[r²SCAN] Sr₃InPO₃ (P6₃/mmc): cell volume = 389.7 Å³, number of formula units Z = 2